Computed values

r²SCAN gives tetragonal TaPd (P4/nmm) an energy above hull of 0.0 meV/atom, a cohesive energy of 6.40 eV/atom, a states at Fermi level of 0.48 per eV per atom, an unenhanced Sommerfeld coefficient of 2.28 mJ/(mol K²), a density of 14.56 g/cm³ and a formation energy with spin-orbit coupling of -0.377 eV/atom.

r²SCAN gives trigonal Ti6N (P-31m) an energy above hull of 22 meV/atom, a cohesive energy of 5.30 eV/atom, a states at Fermi level of 0.75 per eV per atom, an unenhanced Sommerfeld coefficient of 12.46 mJ/(mol K²) and a density of 4.65 g/cm³.

r²SCAN gives VMoIrSi (F-43m) an energy above hull of 96 meV/atom, a cohesive energy of 6.04 eV/atom, a states at Fermi level of 0.24 per eV per atom, an unenhanced Sommerfeld coefficient of 2.28 mJ/(mol K²), a density of 11.3 g/cm³ and a formation energy with spin-orbit coupling of -0.509 eV/atom.

r²SCAN gives hexagonal HfRhIr (P6_3/mmc) an energy above hull of 78 meV/atom, a cohesive energy of 7.15 eV/atom, a states at Fermi level of 0.58 per eV per atom, an unenhanced Sommerfeld coefficient of 4.08 mJ/(mol K²), a density of 16.53 g/cm³ and a formation energy with spin-orbit coupling of -0.841 eV/atom.

r²SCAN gives Ba3Co4Si16 (I4/mmm) an energy above hull of 215 meV/atom, a cohesive energy of 4.51 eV/atom, a states at Fermi level of 0.57 per eV per atom, an unenhanced Sommerfeld coefficient of 31.1 mJ/(mol K²) and a density of 4.61 g/cm³.

r²SCAN predicts that monoclinic Ti3NbC (C2/m) has an energy above hull of 98 meV/atom, a cohesive energy of 5.97 eV/atom, a states at Fermi level of 0.82 per eV per atom, an unenhanced Sommerfeld coefficient of 9.65 mJ/(mol K²) and a density of 5.53 g/cm³.

r²SCAN predicts that Ti8GeSi7 (P-1) has an energy above hull of 8 meV/atom, a cohesive energy of 5.40 eV/atom, a states at Fermi level of 0.24 per eV per atom, an unenhanced Sommerfeld coefficient of 9.3 mJ/(mol K²) and a density of 4.55 g/cm³.

r²SCAN gives tetragonal Hf4Rh5In (P4/mmm) an energy above hull of 65 meV/atom, a cohesive energy of 6.36 eV/atom, a states at Fermi level of 0.64 per eV per atom, an unenhanced Sommerfeld coefficient of 15.0 mJ/(mol K²), a density of 13.04 g/cm³ and a formation energy with spin-orbit coupling of -0.858 eV/atom.